At the r²SCAN level, LaGe (lanthanum germanide) in No. 62 (remark: the magnetic order is undecided) shows a maximum on-site magnetic moment of 0.07 μ_B, a spontaneous magnetization of 0.00 T, an absolute DOS spin polarization at E_F of 0.00 % and an E(lowest non-FM order) − E(FM) of -3 meV per magnetic atom.